Calculated properties

| crystal | space group | method | result | experiment |
|---|---|---|---|---|
| nickel cobalt oxide (Ni3CoO4) | R-3m, No. 166 | r2SCAN+U | mass per unit volume 6.69 g/cm3; energy above the convex hull of competing phases 2 meV atom⁻¹ | - |
| vanadium gold nitride (V3AuN) | Pm-3m, No. 221 | DFT-PBEsol | mass per unit volume 10.02 g/cm3; DOS(EF) 1.12 per eV per atom | - |
| VBr3 | P63/mcm | r2SCAN+rVV10 | mass per unit volume 4.32 g/cm3; energy above the convex hull of competing phases 27 meV atom⁻¹; cohesive energy 3.48 eV atom⁻¹ | VBr3 (R-3): density = 4.2 g/cm³ (293 K, pyknometry), cohesive energy = 3.36 eV per atom (heats of formation) |
| CsMgAsO4·6H2O | F-43m | r2SCAN+rVV10 | mass per unit volume 2.59 g/cm3; energy above the convex hull of competing phases -12 meV atom⁻¹; cohesive energy 3.89 eV atom⁻¹ | density = 2.54 g/cm³ (291.35 K) |
| KZn2As4 | I4/mmm | DFT (r2SCAN) | mass per unit volume 4.47 g/cm3; cohesive energy 2.41 eV atom⁻¹; DOS(EF) 0.29 per eV per atom | - |
| Al3N2As | P3m1, No. 156 | DFT-PBEsol | mass per unit volume 3.752 g/cm3; ⟨dNN⟩ 1.986 Å; unit-cell edge length a 3.282 Å; cell length c 8.724 Å; average nearest-neighbor distance at the 4-coordinate As site 2.377 Å | - |
| V5Ge3C | P6_3/mcm, No. 193 | DFT (r2SCAN) | mass per unit volume 7.04 g/cm3; energy above the convex hull of competing phases 21 meV atom⁻¹; cohesive energy 5.20 eV atom⁻¹; DOS(EF) 0.60 per eV per atom | - |
| Ga4AsP3 | I-42m | DFT (r2SCAN) | mass per unit volume 4.45 g/cm3; energy above the convex hull of competing phases 4 meV atom⁻¹; cohesive energy 3.55 eV atom⁻¹ | - |